When C10H22Cl4N2Pt (P21/c) is calculated with r2SCAN+rVV10, the conventional cell volume (78 atoms) is 719.9 Å³.
When NaAlHfPbO6 (R3) is calculated with MS-PBEl, the unit cell volume (hexagonal axes, Z = 3) is 364.3 Å³.
When LaMn3Ge2 (P63/mmc) is calculated with DFT (PBEsol), the unit cell volume is 199.3 Å³, the number of formula units Z is 2 and the volume per atom is 16.61 Å³.
We ran r2SCAN+rVV10 on Ni2Ta6C3S6 (R-3m) and found that its unit-cell volume (hexagonal axes) is 735.9 Å³ and its number of formula units Z is 3.
We ran rigid-ion Morse (force field) on Sr2Fe2O5 (Pbcm) (remark: doubtful: it relaxed to a cell whose proportions differ from the given one's by over 8%) and found that its cell volume V (72 atoms) is 976.5 Å³.
We ran MACE-MPA-0 (machine-learned potential) on TiAg2Au (I4/mmm) and found that its unit cell volume (8 atoms) is 137.9 Å³.
When Ti2TaAl3 (Cmmm) is calculated with DFT (PBEsol), the cell volume V (Z = 2) is 190.9 Å³.
When Ir3Rh (P63/mmc) is calculated with MACE-MPA-0 (machine-learned potential), the unit cell volume (Z = 4) is 228.7 Å³.
We ran hybrid DFT (HSE06) on body-centered tetragonal NbO2 (I41/a) and found that its volume of the unit cell is 1116 Å³ and its number of atoms in the cell is 96.
We ran r2SCAN+rVV10 on InB2N2Sb (P3m1) and found that its volume of the unit cell (6 atoms) is 72.53 Å³.
When PtNiCuAl (P4mm) is calculated with MACE-MPA-0 (machine-learned potential), the unit cell volume (4 atoms) is 52.22 Å³.
When Pt2Ag3 (Immm) is calculated with DFT (r2SCAN), the cell volume V is 163.3 Å³, the number of atoms in the cell is 10 and the volume per atom is 16.33 Å³.
We ran r2SCAN+U on Cr3O8 (P42/mcm) and found that its unit cell volume is 454.5 Å³ and its number of atoms in the cell is 22.
When Sc4Pt3 (R-3m) is calculated with DFT (r2SCAN), the volume of the unit cell (hexagonal axes, Z = 3) is 409.1 Å³.
When AcScNpO6 (P-31c) is calculated with r2SCAN+U, the volume of the unit cell is 282.8 Å³, the number of formula units Z is 2 and the volume per atom is 15.71 Å³.
We ran optB88-vdW on GeO (P4/nmm) and found that its cell volume V is 60.62 Å³ and its number of formula units Z is 2.
When ZrVSi2 (Pmmm) is calculated with DFT (PBEsol), the volume of the unit cell is 60.26 Å³ and the number of atoms in the cell is 4.
When WBe2 (Fd-3m) is calculated with DFT (PBEsol), the cell volume is 246.5 Å³, the number of formula units Z is 8 and the volume per atom is 10.27 Å³.
When Y4GaSi3 (Cm) is calculated with MACE-MPA-0 (machine-learned potential), the conventional cell volume (16 atoms) is 356.4 Å³.
When CuSiS3 (Pmma) is calculated with HSE06+D3(BJ), the conventional cell volume is 195.1 Å³, the number of formula units Z is 2 and the volume per atom is 19.51 Å³.
When ScRh4ZnAl2 (P4/mmm) is calculated with DFT (r2SCAN), the unit-cell volume (Z = 1) is 111.7 Å³ and the volume per atom is 13.96 Å³.
When NaY6Zr2N9 (R3m) is calculated with DFT (r2SCAN), the unit cell volume (hexagonal axes) is 767.3 Å³ and the number of formula units Z is 3.
When Hf2TiSe6 (P-3m1) is calculated with rev-vdW-DF2, the cell volume V is 213.4 Å³ and the number of formula units Z is 1.
When Cd2Al2O5 (R3m) is calculated with MACE-MPA-0 (machine-learned potential), the unit cell volume (hexagonal axes, 27 atoms) is 326.6 Å³.